Calculated properties

monoclinic La3YO6 in Pm was studied in DFT (PBE), where its unit cell volume (Z = 1) equals 159.3 Å³.

monoclinic Rb2SnBr5Cl in Cm was studied in vdW-DF3-opt2, where its unit cell volume equals 580.1 Å³ and its number of atoms in the cell equals 18.

Within BEEF-vdW, trigonal Pt3SSe2Te3 in P3m1 is found to have a unit cell volume (9 atoms) of 220.2 Å³.

monoclinic SrMoO4 in C2/c was studied in r2SCAN meta-GGA, where its unit cell volume (24 atoms) equals 348.7 Å³.

Within PET-MAD-S 1.6 (machine-learned potential), NaCl-type MoN is found to have a unit cell volume of 81.19 Å³ and a number of atoms in the cell of 8.

Within PET-OMAD-S (machine-learned potential), Y4Se3S in Pm-3m is found to have a unit cell volume of 178.3 Å³, a number of formula units Z of 1 and a volume per atom of 22.29 Å³.

Zr6FeTeS in P-6 was studied in DFT-LDA, where its unit cell volume (Z = 1) equals 167.6 Å³.

Within WC, rhombohedral Li2TaNbO6 in R-3 is found to have a unit cell volume (hexagonal axes) of 320.1 Å³ and a number of formula units Z of 3.